compound & symmetry & theory & result \\
\hline
BiPdMg$_{2}$ & Pmma, No. 51 & r²SCAN & unscreened Drude ħω_p 5.86 eV; smallest eigenvalue of the unscreened plasma frequency tensor 4.55 eV; lowest plasmon energy 10.40 eV; plasmonic quality factor −ε$_{1}$/ε$_{2}$ at 633 nm 0.90; solar absorptance at zero transmittance 28 %; fraction of daylight transmitted by a 10-nm-thick film 34 % \\
HfRhZn11 & C2/m & r²SCAN & unscreened Drude ħω_p 4.41 eV; smallest eigenvalue of the unscreened plasma frequency tensor 4.10 eV; lowest plasmon energy 13.63 eV; plasmonic quality factor −ε$_{1}$/ε$_{2}$ at 633 nm 0.20; solar absorptance at zero transmittance 36 %; fraction of daylight transmitted by a 10-nm-thick film 24 % \\
ScRu5Ga4 & P4/mmm & r²SCAN & unscreened Drude ħω_p 5.98 eV; smallest eigenvalue of the unscreened plasma frequency tensor 4.91 eV; lowest plasmon energy 20.23 eV; solar absorptance at zero transmittance 39 %; fraction of daylight transmitted by a 10-nm-thick film 40 %; bandwidth of hyperbolic dispersion 0.00 eV \\
In$_{6}$Pd$_{4}$Ca & I-42m, No. 121 & r²SCAN & unscreened Drude ħω_p 3.74 eV; smallest eigenvalue of the unscreened plasma frequency tensor 3.58 eV; lowest plasmon energy 11.12 eV; solar absorptance at zero transmittance 41 %; fraction of daylight transmitted by a 10-nm-thick film 20 %; bandwidth of hyperbolic dispersion 0.00 eV \\
Ag$_{2}$MgBa & R-3m, No. 166 & r²SCAN & unscreened Drude ħω_p 4.94 eV; smallest eigenvalue of the unscreened plasma frequency tensor 3.42 eV; lowest plasmon energy 7.67 eV; plasmonic quality factor −ε$_{1}$/ε$_{2}$ at 633 nm 1.4; solar absorptance at zero transmittance 32 %; fraction of daylight transmitted by a 10-nm-thick film 55 % \\
Al$_{4}$NiSc & Cmcm, No. 63 & r²SCAN & unscreened Drude ħω_p 4.28 eV; smallest eigenvalue of the unscreened plasma frequency tensor 2.66 eV; lowest plasmon energy 15.89 eV; solar absorptance at zero transmittance 38 %; fraction of daylight transmitted by a 10-nm-thick film 16 %; bandwidth of hyperbolic dispersion 0.00 eV \\
In$_{2}$Pt$_{3}$Sr & P6/mmm, No. 191 & r²SCAN & unscreened Drude ħω_p 5.47 eV; smallest eigenvalue of the unscreened plasma frequency tensor 3.26 eV; lowest plasmon energy 7.34 eV; plasmonic quality factor −ε$_{1}$/ε$_{2}$ at 633 nm 0.69; solar absorptance at zero transmittance 34 %; fraction of daylight transmitted by a 10-nm-thick film 35 % \\
BaSr2Cu2 & P4/mbm & r²SCAN & unscreened Drude ħω_p 2.14 eV; smallest eigenvalue of the unscreened plasma frequency tensor 1.93 eV; lowest plasmon energy 7.51 eV; plasmonic quality factor −ε$_{1}$/ε$_{2}$ at 633 nm 0.48; solar absorptance at zero transmittance 40 %; fraction of daylight transmitted by a 10-nm-thick film 40 % \\
Mg$_{2}$Ca$_{6}$P & Fm-3m, No. 225 & r²SCAN & unscreened Drude ħω_p 2.93 eV; lowest plasmon energy 9.82 eV; plasmonic quality factor −ε$_{1}$/ε$_{2}$ at 633 nm 0.90; solar absorptance at zero transmittance 43 %; fraction of daylight transmitted by a 10-nm-thick film 57 %; average interband dielectric loss factor ε″ over the 800–2500 nm band 20 \\
SnAs3 & R-3m & r²SCAN & unscreened Drude ħω_p 3.88 eV; smallest eigenvalue of the unscreened plasma frequency tensor 3.59 eV; lowest plasmon energy 16.98 eV; solar absorptance at zero transmittance 50 %; fraction of daylight transmitted by a 10-nm-thick film 22 %; bandwidth of hyperbolic dispersion 0.00 eV \\
Ga$_{2}$InLa$_{4}$ & R-3m, No. 166 & r²SCAN & unscreened Drude ħω_p 2.55 eV; smallest eigenvalue of the unscreened plasma frequency tensor 2.44 eV; lowest plasmon energy 11.51 eV; plasmonic quality factor −ε$_{1}$/ε$_{2}$ at 633 nm 0.07; solar absorptance at zero transmittance 41 %; fraction of daylight transmitted by a 10-nm-thick film 22 % \\
cubic ytterbium dihydride & - & r²SCAN & unscreened Drude ħω_p 3.29 eV; smallest eigenvalue of the unscreened plasma frequency tensor 3.23 eV; lowest plasmon energy 2.02 eV; transparency bandwidth above the plasmon resonance 0.00 eV; plasmonic quality factor −ε$_{1}$/ε$_{2}$ at 633 nm 0.19; solar absorptance at zero transmittance 59 % \\
PtHfY & Pnma, No. 62 & r²SCAN & unscreened Drude ħω_p 2.48 eV; smallest eigenvalue of the unscreened plasma frequency tensor 2.39 eV; lowest plasmon energy 13.66 eV; solar absorptance at zero transmittance 51 %; fraction of daylight transmitted by a 10-nm-thick film 32 %; bandwidth of hyperbolic dispersion 0.00 eV \\
AlNb$_{4}$Ta$_{5}$ & C2/m, No. 12 & r²SCAN & unscreened Drude ħω_p 3.27 eV; smallest eigenvalue of the unscreened plasma frequency tensor 2.88 eV; lowest plasmon energy 21.23 eV; plasmonic quality factor −ε$_{1}$/ε$_{2}$ at 633 nm 0.53; solar absorptance at zero transmittance 33 %; fraction of daylight transmitted by a 10-nm-thick film 24 % \\
Ga$_{2}$MgSc & Cmcm, No. 63 & r²SCAN & unscreened Drude ħω_p 4.25 eV; smallest eigenvalue of the unscreened plasma frequency tensor 4.03 eV; lowest plasmon energy 13.81 eV; solar absorptance at zero transmittance 43 %; fraction of daylight transmitted by a 10-nm-thick film 22 %; bandwidth of hyperbolic dispersion 0.00 eV \\
Sr4Pd3Zn & Pmm2 & r²SCAN & unscreened Drude ħω_p 3.17 eV; smallest eigenvalue of the unscreened plasma frequency tensor 2.46 eV; lowest plasmon energy 6.56 eV; plasmonic quality factor −ε$_{1}$/ε$_{2}$ at 633 nm 0.34; solar absorptance at zero transmittance 46 %; fraction of daylight transmitted by a 10-nm-thick film 41 % \\